DFT results

We ran r2SCAN meta-GGA on Sc3PdCu8 [P3m1] and found that its states at the Fermi level per eV per atom of its element (Sc 3d) is 1.12, its states at the Fermi level per eV per atom of its element (Pd 4d) is 0.13 and its states at the Fermi level per eV per atom of its element (Cu 3d) is 0.13.

When CrSbF6 [R-3] is calculated with TM, the mean electron mass is 1.10 m_e.

When a neutral Ru monovacancy in Nb2RuPd5 [Pbam] (32-atom cell) is calculated with HSE06 hybrid DFT, the density of states within about 0.4 eV of the Fermi level is 0.531 states/eV per atom.

We ran r2SCAN with HSE06 band edges on Na vacancy in NaCa2Si3O8(OH) [P-1] (remark: further charges may be stable) and found that its zero phonon line (electron capture at charge 0) is 4.85 eV, its relaxation energy (electron capture at charge 0) is 1.34 eV, its mean phonon energy (electron capture at charge 0) is 76 meV, its lower bound on the Huang Rhys factor (electron capture at charge 0) is 17.6, its classical barrier to nonradiative capture (electron capture at charge 0) is 2.30 eV and its emission peak if radiative (electron capture at charge 0) is 3.51 eV.

When Sr2Sc2Bi2As [I4/mmm] is calculated with r2SCAN+rVV10, the states at the Fermi level is 0.74 per eV per atom.

When amorphous Al30.9Si4.7B3.5O60.9 is calculated with r2SCAN+rVV10 (remark: a learned potential made the glass), the density is 3.031 g/cm³, the Young's modulus is 140.253 GPa, the mean coordination of the cations is 4.427, the mean bond length is 1.768 Å and the formation energy is -3.117 eV/atom.

We ran r2SCAN+rVV10 on Rb2BaTlAs2 [Pmc2_1] and found that its states at the Fermi level is 0.27 per eV per atom.

We ran HSE06 hybrid DFT on Ga2CS [I-42d] and found that its mean electron mass is 0.34 m_e.

When Y2Ni3Al [P6_3/mmc] is calculated with r2SCAN meta-GGA, the permittivity at 633 nm (ε1) is -6.3 and the permittivity at 633 nm (ε2) is 27.

When RuPSe [P2_1/c] is calculated with r2SCAN + SOC (remark: The undoped crystal's own electrons and holes change the coefficient by 10 μV/K or more up to 10¹⁹ per cm³ at 600 K and up to 10²⁰ at 900 K, and the second set's often at heavier doping and lower temperature too. Those values hang on the gap, and on giving electrons and holes the same relaxation time. r2SCAN usually makes a gap too narrow. HSE06 gives these bands a gap of 0.81 eV), the undoped conductivity over relaxation time (third, 300 K) is 0.0017 ×10¹⁸ per Ω m s, the undoped conductivity over relaxation time (third, 600 K) is 0.11 ×10¹⁸ per Ω m s and the undoped conductivity over relaxation time (third, 900 K) is 0.64 ×10¹⁸ per Ω m s.

We ran r2SCAN+U on K2SrNi(NO2)6 [Fm-3] and found that its electrons per atom (filled shells, O 2p) is 4.5 and its band centre from the valence band top (filled shells, O 2p) is -4.38 eV.

We ran EAM (force field) on TaAu2 [Immm] (remark: doubtful: it relaxed to a cell whose proportions differ from the given one's by over 8%) and found that its volume is 17.9 Å³/atom.